Calculated properties

Within Boltzmann equation in the hybrid HSE06, BaCr2O4 (space group Pmmn) is found to have a share of the lattice thermal conductivity that is tunnelling between modes at 300 K by the Boltzmann equation in HSE06 of 2.77 % and a mean width of the phonons, as a share of their frequency, at 300 K by the Boltzmann equation in HSE06 of 0.79 %.

Within SCC-DFTB+LJ (tight binding), C18H16S2 (space group P21/c) (external pressure of 1.5 GPa) (remark: doubtful) is found to have an electron effective mass of 6.68 electron masses.

Within r²SCAN+rVV10, C10H10N4O4S2 (space group P21/c) is found to have a formation energy of -0.32 eV per atom.

Within DFT-r2SCAN, B2 MgTl(110) (space group Pm-3m) is found to have a surface energy of 0.42 J/m².

A dilute Co solute in NaLuPd6O8 (space group Pm-3) was studied in DFT-r2SCAN (remark: it replaces Lu), where its heat of solution at saturation equals 1.04 eV, its change of volume equals -6.6 Å³ per solute atom and its solute moment equals 2.6 μB.

The S vacancy (V_S) in RbPaS3 (space group Pm-3m) was studied in r²SCAN+rVV10 with HSE06 band edges (remark: further charges may be stable), where its unpaired electrons (charge +2) equals 0.00 and its unpaired electrons (charge +1) equals 1.

Within DFT-r2SCAN, alpha-NaNH2 (space group Fddd) is found to have a field gradient Vzz (Na) of -1.07 ×10²¹ V/m², a field gradient's asymmetry (Na) of 0.50, a quadrupole coupling size (Na) of 2.70 MHz, a highest NQR line (Na) of 1.40 MHz, a field gradient Vzz (N) of -7.40 ×10²¹ V/m² and a field gradient's asymmetry (N) of 0.83.

Within DFT-r2SCAN, gold is found to have a states at the Fermi level per eV per atom of its element (Au 5d) of 0.085.

SrV3NSe4 (space group Pmma) was studied in DFT-r2SCAN, where its density equals 5.18 g/cm³, its energy above competing phases equals 87 meV/atom and its cohesive energy equals 4.71 eV/atom.

Pr2Ni2Cd (space group P4/mbm) was studied in DFT-r2SCAN, where its mean Bader charge (Pr) equals 1.30 e, its mean Bader charge (Ni) equals -0.98 e and its mean Bader charge (Cd) equals -0.63 e.

Within DFT-r2SCAN, TaNb6Al (space group Pm-3) is found to have a nearest neighbours (Nb–Nb) of 2.59 Å, a nearest neighbours (Ta–Nb) of 2.92 Å and a nearest neighbours (Nb–Al) of 2.93 Å.

In the lab, SrRuO3 (phase not stated) shows a band gap of 0 eV (metallic, no gap). Within DFT-HSE06, SRO (space group P63/mmc) is found to have a calculated band gap of 0.53 eV.